Calculated properties

Se in Al32Ga14B2N48 at −2% strain
functional: HSE (32% exact exchange)
excess energy over the unstrained binary constituents: 125 meV per cation